{"formula": "BaSn2P2", "sg": "No. 166", "xc": "r2SCAN meta-GGA", "modulus of rigidity (G) [GPa]": 33, "Young's modulus [GPa]": 79}
{"formula": "Cr2FePt9", "sg": "No. 123", "xc": "r2SCAN meta-GGA", "modulus of rigidity (G) [GPa]": 94.6, "Young's modulus [GPa]": 251, "lateral contraction ratio ν": 0.33, "ρ_calc [g/cc]": 17.9, "hydrostatic bulk modulus [GPa]": 243, "universal anisotropy index A^U": 0.21}